Computed values

La5B2O2N4 (space group C2/m) was studied in r2SCAN meta-GGA, where its cell volume equals 395.7 Å³ and its number of atoms in the cell equals 26.

the Pr-Mn-Al compound PrMn4Al8 (space group I4/mmm) was studied in DFT (PBE), where its volume of the conventional unit cell (26 atoms) equals 404.8 Å³.

the yttrium cobalt nitride YCoN2 (space group I-42d) was studied in r2SCAN meta-GGA, where its conventional cell volume (Z = 4) equals 189.9 Å³.

Within DFT-LDA, Cd4SeS2Te (space group Cm) is found to have a unit-cell volume of 436.7 Å³ and a number of formula units Z of 2.

Within MEAM (force field), the Fe-Pt compound FePt5 (space group P4/mmm) is found to have a conventional cell volume (6 atoms) of 87.00 Å³.

SrMg2 Laves phase was studied in r2SCAN meta-GGA, where its volume of the conventional unit cell equals 377.0 Å³ and its number of formula units Z equals 4.

Within DFT (PBEsol), Ge3Hf3N8 (space group P-6) is found to have a cell volume (Z = 1) of 204.3 Å³.

Within DFT (PBEsol), Cd3Zn2Se3Te2 (space group Cm) is found to have a unit cell volume of 559.6 Å³, a number of formula units Z of 2 and a volume per atom of 27.98 Å³.

Mg3In2Ge3Te9 (space group P3m1) was studied in r2SCAN+rVV10, where its cell volume equals 512.0 Å³ and its number of atoms in the cell equals 17.

Within r2SCAN+U, HfTiO4 (space group P-1) is found to have a conventional cell volume of 130.4 Å³ and a number of atoms in the cell of 12.

Within r2SCAN meta-GGA, Ta2MoSi5C8 (space group R3m) is found to have a unit cell volume (hexagonal axes, 48 atoms) of 558.8 Å³ and a volume per atom of 11.64 Å³.

the Ag-Al compound Ag3Al (space group I4/mmm) was studied in EAM (force field), where its unit-cell volume (8 atoms) equals 135.0 Å³.

Within DFT (PBEsol), PtNi15 (space group P-6m2) is found to have a volume of the unit cell of 172.2 Å³ and a number of formula units Z of 1.

Within MACE-MPA-0 (machine-learned potential), the tin silicide Sn5Si3 (space group P-4m2) is found to have a unit cell volume of 232.3 Å³, a number of atoms in the cell of 8 and a volume per atom of 29.03 Å³.

Cs2Rb2Na4Se3S (space group I4mm) was studied in HSE06 hybrid DFT, where its unit cell volume equals 764.4 Å³ and its number of formula units Z equals 2.

Within r2SCAN meta-GGA, GeSi5 (space group Pmma) is found to have a conventional cell volume of 246.0 Å³ and a number of atoms in the cell of 12.

TaCo3B2 (space group Imma) was studied in r2SCAN meta-GGA, where its unit cell volume (Z = 4) equals 231.1 Å³.

Within HSE06 hybrid DFT, Ba2La2O2Se3 (space group C2/m) is found to have a unit cell volume of 503.5 Å³ and a number of atoms in the cell of 18.

Within HSE06 hybrid DFT, the strontium palladium tantalum oxide Sr11PdTa8O32 (space group P2) is found to have a unit cell volume (Z = 1) of 785.7 Å³ and a volume per atom of 15.11 Å³.

the Pd-Ag-Cu compound Pd2AgCu3 (space group I4/mmm) was studied in EAM (force field) (remark: doubtful: it relaxed to a cell whose proportions differ from the given one's by over 8%), where its unit-cell volume equals 336.5 Å³, its number of formula units Z equals 4 and its volume per atom equals 14.02 Å³.

Within vdW-DF-cx, RbK2TlCl4 (space group P2/m) is found to have a unit cell volume of 263.5 Å³, a number of atoms in the cell of 8 and a volume per atom of 32.94 Å³.

CsCdAuS2 (space group Cmme) was studied in DFT (PBE), where its unit-cell volume (Z = 4) equals 604.2 Å³.

Within HSE06 hybrid DFT, the cesium rubidium palladium selenide Cs3RbPd2Se4 (space group Cm) is found to have a unit cell volume of 642.4 Å³ and a number of atoms in the cell of 20.

Within r2SCAN meta-GGA, the actinium iridium boride AcIr4B4 (space group P-1) is found to have a cell volume (Z = 1) of 125.0 Å³.